Within r²SCAN+rVV10, orthorhombic RbLiBr2(001) in Cmcm (terminated by a half-occupied layer of Br over RbLiBr, from the bulk band edges) is found to have a surface ionisation energy of 7.39 eV.

Within r²SCAN+rVV10, In2O3–SiO2–SnO2–ZnO glass (50.4 mol% In2O3, 22.6 mol% SiO2, 15 mol% SnO2, 12 mol% ZnO) (remark: a learned potential made the glass; this method failed its lab check; its conductivities tend to be low) is found to have an Allen–Feldman thermal conductivity κAF at 300 K of 0.713 W m-1 K-1 and a Dth at 300 K of 0.294 mm²/s.

C12H20Ca2CuN6O22 in P-1 was studied in r²SCAN+U+rVV10, where its electric field gradient Vzz at Ca equals 1.49 ×10²¹ V/m², its EFG asymmetry parameter η at the Ca site equals 0.84, its unsigned quadrupole coupling constant (QCC) of Ca equals 1.47 MHz, its highest ν_NQR(Ca) equals 0.291 MHz, its electric field gradient Vzz at Cu equals -15.0 ×10²¹ V/m² and its EFG asymmetry parameter η at the Cu site equals 0.28.

Within r2SCAN meta-GGA, ScTiRu2 in Fm-3m is found to have a bare Drude plasma energy of 6.22 eV, a lowest plasmon energy ħω_pl of 11.22 eV, an absorptance averaged over the solar spectrum in the opaque limit of 43 %, a luminous transmittance T_lum for a 10 nm thin film of 18 % and an average interband ε₂ between 800 and 2500 nm of 9.5.

orthorhombic PtWCl6 in Pmmm was studied in r²SCAN+rVV10, where its highest magnetic moment on any atom equals 0.94 μB, its magnetic polarization J equals 0.00 T and its energy gain of the FM state over the most stable alternative spin configuration equals -111 meV per magnetic atom.

Within HISS, trigonal CSn3 in P3m1 is found to have an average volume per atom of 22.9 Å3/atom.

C17H15ClO3S in P-1 was studied in r²SCAN+rVV10 shifted to the HSE06 gap, where its direct absorption onset at α = 1 μm⁻¹ equals 4.25 eV, its theoretical absorption onset relative to the band gap equals 0.02 eV, its direct absorption onset at α = 10 μm⁻¹ equals 4.36 eV, its direct absorption coefficient at 589 nm equals 0.00 per μm and its limiting efficiency of a 0.5-micrometre-thick solar cell based on the direct absorption spectrum equals 0.0 %.

Within r2SCAN meta-GGA, orthorhombic Mg6PtSn2 in Immm is found to have an electric field gradient Vzz at Sn of -7.29 ×10²¹ V/m² and an EFG asymmetry parameter η at the Sn site of 0.60.